Simulation summary

| compound | symmetry | case | functional | remark | result |
|---|---|---|---|---|---|
| BCo$_{4}$La | P6/mmm, no. 191 | neutral point defect V$_{\mathrm{La}}$, site 1a at 0 0 0, La-rich | r²SCAN | - | defect formation energy (no ionic relaxation) 3.52 eV |
| O$_{12}$WY$_{6}$ | R$\bar{3}$, no. 148 | neutral point defect V$_{\mathrm{Y}}$, Y-rich | r²SCAN | - | defect formation energy (no ionic relaxation) 15.51 eV; Δμ$_{tot}$ 1 Bohr magnetons |
| AgGe$_{3}$Sr$_{2}$ | Fmmm, no. 69 | neutral point defect V$_{\mathrm{Ge}}$, site 16n at 0.25 0 0.08, Ge-rich | r²SCAN | - | defect formation energy (no ionic relaxation) 2.04 eV; Δμ$_{tot}$ 0.0 Bohr magnetons |
| BaMn$_{2}$Nd$_{2}$O$_{7}$ | I4/mmm, no. 139 | neutral point defect V$_{\mathrm{Nd}}$, Nd-rich | r2SCAN+U | - | defect formation energy (no ionic relaxation) 10.28 eV; net magnetic moment change without the 4f contribution -3 Bohr magnetons |
| GaMg$_{2}$ | P$\bar{6}$2c, no. 190 | neutral point defect V$_{\mathrm{Ga}}$, site 2b at 0 0 0.25, Ga-rich | r²SCAN | - | defect formation energy (no ionic relaxation) 1.18 eV |
| NdRhIn5 | P4/mmm | neutral Rh vacancy, Rh-rich | r²SCAN | - | defect formation energy (no ionic relaxation) 2.21 eV; net magnetic moment change without the 4f contribution 0.0 Bohr magnetons |
| Sn$_{3}$Y$_{5}$ | P6$_{3}$/mcm, no. 193 | neutral point defect V$_{\mathrm{Y}}$, site 4d at 1/3 2/3 0, Y-rich | r²SCAN | - | defect formation energy (no ionic relaxation) 2.45 eV |
| InNb$_{3}$ | Pm$\bar{3}$n, no. 223 | neutral point defect V$_{\mathrm{In}}$, In-rich | r²SCAN | Another defect let the crystal relax to a form that is 4 meV per atom lower, so the crystal may be unstable, though in a metal so small a gain may come from the sampling of k-points | defect formation energy (no ionic relaxation) 3.76 eV |
| double perovskite Ba$_{2}$LuO$_{6}$Ta | - | neutral point defect V$_{\mathrm{O}}$, O-rich | r²SCAN | - | defect formation energy (no ionic relaxation) 6.98 eV; Δμ$_{tot}$ 0.0 Bohr magnetons |
| ordered Ga$_{0.5}$Al$_{0.5}$P | R3m, no. 160 | neutral point defect V$_{\mathrm{Al}}$, Al-rich | r²SCAN | - | defect formation energy (no ionic relaxation) 5.45 eV; Δμ$_{tot}$ 3 Bohr magnetons |